Simulation summary

formula, symmetry, case, theory, remark, net spin moment [μB per atom], experiment
W2SeS3, P63/mmc, -, DFT (r2SCAN), -, 0.00, -
Ta11W5, Pm, -, DFT (r2SCAN), -, 0.00, -
ZnFe(CO3)2, P-1, -, r²SCAN+U, -, 0.00, -
RbKRu2S4, C2, -, r²SCAN+rVV10, -, 0.00, -
Ta6InSn, Pm-3, -, DFT (r2SCAN), -, 0.00, -
Y5Ge2O12, C2/m, -, DFT (r2SCAN), -, 0.05, -
Ta2VO7, P21, -, r²SCAN+U+rVV10, the magnetic order is undecided, 0.10, -
Cu3O4, C2/c, -, r²SCAN+U+rVV10, the magnetic order is undecided, 0.14, -
Ba4Pd2HfO8, Immm, -, hybrid DFT (HSE06), -, 0.00, -
SrIr3Zn2, P6/mmm, -, DFT (r2SCAN), -, 0.14, -
YAg3OCl4, P4/nmm, -, DFT (r2SCAN), -, 0.00, -
La4Co3WO12, P21/c, -, r²SCAN+U, -, 0.00, -
HfFeRhIn, F-43m, on the lattice of HfFeRhAl, DFT-PBEsol, -, 0.00, -
MgZn2-type GdRu2, -, -, r²SCANh, -, 1.99, saturation moment per atom = 2.12 μB (C14)
MoFeSi, Pnma, -, DFT (r2SCAN), -, 0.00, -
Zn3MnS4, P3m1, -, r²SCAN+rVV10, -, 0.00, -
NiPdSi, P-62m, -, DFT (r2SCAN), -, 0.00, -
FeCu2, I4/mmm, -, DFT (r2SCAN), -, 0.96, -
Ce4OS6, P63mc, -, DFT (r2SCAN), -, 0.18, -
NbNi2Pd, I4/mmm, -, r²SCAN+rVV10, -, 0.00, -
NpSn3, P4/mmm, +1.5% biaxial strain in the (100) plane, MGGAC, -, 0.00, -
HfTa2Te6, C2/m, -, r²SCAN+rVV10, -, 0.07, -
iron(II) niobate (FeNb2O6), P42/mnm, -, TASK, -, 0.44, -
boron oxide (B2O3), Cc, -, DFT (r2SCAN), -, 0.00, -